Computed values

r²SCAN gives the Mössbauer signal from 119Sn nuclei in LaNiIrSnP in P4/nmm a Sn isomer shift δ (vs. CaSnO3 or SnO2) of 1.66 mm/s, a ΔE_Q(Sn) of 1.34 mm/s, an electric field gradient V_zz at Sn of -16.2 ×10²¹ V/m² and an asymmetry parameter η of the Sn EFG tensor of 0.00. r²SCAN gives Rh2GeAs in Pmn2_1 a 4d orbital population per Rh atom (occupied states) of 8.3, a Rh 4d-band center vs. E_F (occupied states) of -3.06 eV, a 4s orbital population per Ge atom (occupied states) of 1.4, a Ge 4s-band center vs. E_F (occupied states) of -9.25 eV, a 4p orbital population per Ge atom (occupied states) of 2.6 and a Ge 4p-band center vs. E_F (occupied states) of -3.96 eV. r²SCAN gives MgCoRh2C in P4/mmm a first-neighbor distance r(Co–C) of 1.90 Å, a first-neighbor distance r(Rh–C) of 2.02 Å and a first-neighbor distance r(Mg–Rh) of 2.77 Å. PBEsol gives LaBiGa2O6 in Imm2 (on the lattice of LaBiAl2O6) a minimum optical phonon frequency ω_min at the Γ point (imaginary modes negative) of 40.88 cm⁻¹, a mean high-frequency relative permittivity of 5.935 and a polarization-averaged long-wavelength refractive index of 2.436. r2SCAN+rVV10 gives Ge2Te3 in P-31m (at 300 K) a lattice thermal conductivity along the a axis of 2.4 W/m-K, a b-direction phonon thermal conductivity k_ph of 2.4 W/m-K and a lattice thermal conductivity along the c axis of 0.95 W/m-K. r2SCAN with HSE06 band edges predicts that LaRh2 on H-terminated diamond(111) (remark: this method failed its lab check) has an n-type barrier height of 3.59 eV and a p-type barrier height of 1.71 eV. r²SCAN gives InGaO3 in R-3 a S11 + S12 at 0 K of 2.51 1/TPa, an elastic compliance constant s13 at T = 0 K of -1.05 1/TPa and an elastic compliance constant s33 at T = 0 K of 4.31 1/TPa. HSE06 predicts that half-Heusler ScRhTe (+1.5% biaxial strain in the (001) plane) (remark: without LO-TO splitting) has a highest phonon wavenumber at q = 0 (without LO–TO splitting) of 233 cm⁻¹. PBEsol gives SiO2 in Ibam (-3.6% biaxial strain in the (010) plane) a minimum optical phonon frequency ω_min at the Γ point (imaginary modes negative) of -77.15 cm⁻¹, a mean high-frequency relative permittivity of 2.508 and a polarization-averaged long-wavelength refractive index of 1.584. When unstrained SiO2 (amorphous, fused quartz) is measured, the refractive index is 1.46 (visible). When unstrained SiO2 (phase not stated) is measured, the electronic permittivity is 2.37. r2SCAN+rVV10 gives SrCa2Se3 in P-3m1 (at 600 K) an upper cut-off frequency enclosing 50% of the integrated spectral thermal conductivity κ(ω) for 100 nm grains of 85 cm⁻¹ and an upper cut-off frequency enclosing 90% of the integrated spectral thermal conductivity κ(ω) for 100 nm grains of 133 cm⁻¹. r2SCAN+U gives thortveitite-type Mn2P2O7 in C2/m a C44 of 77.2 GPa, a C55 of 61.9 GPa, a C66 of 33.3 GPa, a C15 of 4.3 GPa, a C25 of 23.5 GPa and a C35 of 12.8 GPa. r²SCAN gives K2AsS3 in P2_1/c a theoretical density of 2.28 g/cc, a decomposition energy ΔE_d (compound minus competing phases) of 92 meV atom⁻¹ and a cohesive energy of 3.10 eV per atom. HSE06+SOC predicts that conduction electrons in Cu2Al2TeS3 in C2 has a (PF/τ)_max (300 K, abs(S) ≥ 100 μV/K) of 2.1 ×10¹⁰ W/(m K² s), a (PF/τ)_max (600 K, abs(S) ≥ 100 μV/K) of 7.1 ×10¹⁰ W/(m K² s) and a (PF/τ)_max (900 K, abs(S) ≥ 100 μV/K) of 19 ×10¹⁰ W/(m K² s). HSE06 gives the (11-20) facet of La2Cu2GeSn in P-6m2 (4.4 Å film) (remark: doubtful) a calculated band gap of 0.5 eV. r²SCAN predicts that NpNi2Si2 in I4/mmm has a magnetic moment of 0.0 μB per atom. r²SCAN gives Sr8AgSn2 in C2/m a ΔE_f of -0.4 eV per atom. LDA gives Sr2ZrPbO6 in R3 a m_e* of 0.50 m_e. r²SCAN predicts that La2Ni3Si in P-6m2 has a ρ_ab (phonon-limited, 300 K) of 31.99 uOhm cm, a phonon-limited electrical resistivity ρ_c at 300 K of 70.96 uOhm cm, an e-ph coupling constant of 0.258 and an electron mean free path λ (300 K) of 5.844 nm. vdW-DF-C09 predicts that K4CdZnSn2 in C2/m (C2/m order with 33% unlike pairs) (remark: doubtful: it includes the strain energy of another functional's geometry) has a relative energy vs. the C2/m ordering with 100% heteroatomic pairs of 0.273 meV atom⁻¹. HISS predicts that the (11-20) facet of CdHg3S2Te2 in R3m (10.9 Å film) has a calculated band gap of 1.5 eV. r²SCAN gives Sc4Co2Ag in R-3m a first-neighbor distance r(Sc–Co) of 2.63 Å and a first-neighbor distance r(Sc–Ag) of 2.85 Å. r²SCAN gives CsK3Au2H6 in P-3m1 a 5p orbital population per Cs atom (occupied states) of 6.0, an occupied Cs 5p band centre relative to the VBM of -8.70 eV, a 3p orbital population per K atom (occupied states) of 6.0, an occupied K 3p band centre relative to the VBM of -13.89 eV, a 5d orbital population per Au atom (occupied states) of 9.7 and an occupied Au 5d band centre relative to the VBM of -3.26 eV. r2SCAN+rVV10 with HSE06 band edges gives Fm-3m MgO (100) with a Cmcm Hf3AlN (021) overlayer (remark: this method failed a lab check: a barrier's change between two metals on one substrate) an n-type barrier height of 2.14 eV and a p-type barrier height of 4.55 eV. r²SCAN gives MgMn6P4 in P-6m2 a largest spin magnetic moment in an atom-centered sphere of 2.78 μ_B.